DFT results

rVV10 gives BiCuSb (space group I4mm) (remark: doubtful: the cell is unstable against strain in DFT) an elastic constant C11 of 63.14 GPa, an elastic constant C12 of 31.04 GPa, an elastic constant C13 of 25.99 GPa, an elastic constant C33 of 54.71 GPa and an elastic constant C44 of -0.97 GPa.